DFT results

With SevenNet-l3i5 (machine-learned potential), we obtain for ZnGeN2 (P3m1) a unit cell volume (4 atoms) of 47.88 Å³ and a volume per atom of 11.97 Å³.

Calculations on SiSn (P63mc, no. 186) with HSE06 yield a unit cell volume of 216.1 Å³ and a number of formula units Z of 4.

With HSE06, we obtain for rocksalt CaO a cell volume V (8 atoms) of 110.5 Å³ and a volume per atom of 13.81 Å³.

Calculations on SnTiS2Se2 (Pm, no. 6) with HSE06+D3(BJ) yield a cell volume of 129.3 Å³, a number of atoms in the cell of 6 and a volume per atom of 21.55 Å³.

Calculations on MoWO5 (I4mm, no. 107) with PET-OMat-S (machine-learned potential) yield a unit cell volume of 261.5 Å³ and a number of formula units Z of 2.

Calculations on HgCd3S3Se (Amm2, no. 38) with r2SCAN yield a cell volume of 422.1 Å³, a number of formula units Z of 2 and a volume per atom of 26.38 Å³.

Calculations on B33 PdZr with optB86b-vdW yield a cell volume (Z = 4) of 150.6 Å³ and a volume per atom of 18.83 Å³.

Calculations on CaMgNH (Imma) with r2SCAN yield a volume of the conventional unit cell of 215.9 Å³ and a number of formula units Z of 4.

With r2SCAN+rVV10, we obtain for SnBa2 (Fm-3m, no. 225) a unit cell volume (Z = 4) of 586.0 Å³.

With BEEF-vdW, we obtain for Co4PtNi (Pmm2) a volume of the unit cell of 71.82 Å³ and a number of formula units Z of 1.

With r2SCAN+U, we obtain for CrF4 (I41, no. 80) a unit-cell volume (Z = 8) of 559.2 Å³.

Calculations on Ba2LaSbO6 (R-3) with r2SCAN yield a unit cell volume (hexagonal axes) of 484.9 Å³ and a number of atoms in the cell of 30.

Calculations on Zn4SnS5 (R-3m) with r2SCAN yield a volume of the unit cell (hexagonal axes, Z = 3) of 529.9 Å³.

Calculations on NiGeTeO6 (P312, no. 149) with HSE06 yield a volume of the conventional unit cell (Z = 1) of 95.22 Å³ and a volume per atom of 10.58 Å³.

Calculations on SnIn3O6 (R-3, no. 148) with r2SCAN yield a cell volume V (hexagonal axes, Z = 6) of 810.0 Å³.

Calculations on AsAl2BN4 (Cm) with PET-MAD-S 1.6+D3(BJ) (machine-learned potential) yield a unit-cell volume (Z = 2) of 149.7 Å³ and a volume per atom of 9.358 Å³.